DFT results

| Formula | Symmetry | Theory | Result |
|---|---|---|---|
| Cu₃O₂Se | P-6m2 | MACE-MPA-0 (machine-learned potential) | cell volume (Z = 2) 163.8 Å³ |
| Cs₂Pt₃Se₄ | Fmmm | rev-vdW-DF2 | volume of the unit cell (36 atoms) 1066 Å³; volume per atom 29.61 Å³ |
| Ga₃BP₄ | I-42m | GFN1-xTB (tight binding) | cell volume V (Z = 4) 628.1 Å³; volume per atom 19.63 Å³ |
| Na₇AgPd₄Te₈ | Cm | r2SCAN+rVV10 | unit cell volume (40 atoms) 1046 Å³ |
| Pb4Cu3OsO12 | R3 | r2SCAN | volume of the conventional unit cell (hexagonal axes) 753.0 Å³; number of atoms in the cell 60 |
| LiSr₄Nb₃O₁₂ | Im-3m | HSE06 | unit cell volume 517.7 Å³; number of formula units Z 2; volume per atom 12.94 Å³ |
| Ba₂Rh₂Sb | C2/c | r2SCAN+rVV10 | volume of the unit cell 518.8 Å³; number of atoms in the cell 20 |
| Zn₃Si₅N₈ | P1 | r2SCAN | volume of the unit cell (16 atoms) 167.8 Å³ |
| WCrN2 | Pmma | PET-OMat-S (machine-learned potential) | volume of the unit cell (8 atoms) 74.02 Å³; volume per atom 9.252 Å³ |
| CuBi | Pmma | optB86b-vdW | conventional cell volume (Z = 4) 173.8 Å³ |
| Ti2SiN4 | C2/m | r2SCAN | volume of the conventional unit cell 882.8 Å³; number of atoms in the cell 84 |
| galena (PbS) | - | LDA | volume of the conventional unit cell (8 atoms) 200.4 Å³ |
| VAsO₅ | P4/nmm | BEEF-vdW | unit cell volume (Z = 2) 195.9 Å³; volume per atom 13.99 Å³ |
| AgInSe₂ | P3m1 | PBEsol | cell volume V (4 atoms) 110.2 Å³ |
| VNbC2 | P4/mmm | PET-OMAD-S (machine-learned potential) | unit cell volume 40.04 Å³; number of formula units Z 1 |
| Li₃SbTe₄ | I-42m | PBEsol | unit cell volume 498.7 Å³; number of formula units Z 2 |
| Cr2SnBi4 | P21/m | r2SCAN+rVV10 | unit-cell volume 1150 Å³; number of formula units Z 6 |
| CuFeSe₂ | P-42m | vdW-DF3-opt2 | volume of the conventional unit cell 161.5 Å³; number of formula units Z 2; volume per atom 20.19 Å³ |
| Pa₂N₃F | C2/m | r2SCAN | unit cell volume (Z = 4) 326.9 Å³ |
| PdCuSn2 | P-3m1 | r2SCAN | volume of the unit cell 77.30 Å³; number of atoms in the cell 4 |
| Sr2Ni4GaGe | P21/m | PBEsol | unit-cell volume (16 atoms) 300.2 Å³ |
| LiIn | Pm-3m | PBEsol | conventional cell volume (Z = 1) 37.22 Å³ |
| PbTi3O7 | P21/m | r2SCAN | conventional cell volume 268.8 Å³; number of atoms in the cell 22; volume per atom 12.22 Å³ |
| Sc₂GeSe₂ | P4/nmm | r2SCAN | unit cell volume 207.8 Å³; number of formula units Z 2; volume per atom 20.78 Å³ |
| Mg₃Au₆In | P2₁/m | PBEsol | cell volume V (Z = 2) 351.4 Å³; volume per atom 17.57 Å³ |
| CaPdCl₄ | I4/mcm | HSE06 | unit cell volume (Z = 4) 568.0 Å³ |
| Ra₂BiAt | R-3m | r2SCAN+rVV10 | unit cell volume (hexagonal axes, 12 atoms) 621.1 Å³ |
| Hf₂Zn₃Si | Fmmm | PET-OMAD-S (machine-learned potential) | conventional cell volume (48 atoms) 759.8 Å³ |
| RbTi₂CP | P4mm | PET-OMat-S (machine-learned potential) | unit-cell volume (Z = 1) 118.5 Å³; volume per atom 23.70 Å³ |
| Ga14AlWO24 | P1 | r2SCAN | unit-cell volume 424.4 Å³; number of formula units Z 1; volume per atom 10.61 Å³ |
| CdMgZnSSe₂ | Cc | PBEsol | unit cell volume 582.4 Å³; number of formula units Z 4; volume per atom 24.27 Å³ |
| Sn₃Si | P3m1 | vdW-DF | conventional cell volume 137.5 Å³; number of formula units Z 1 |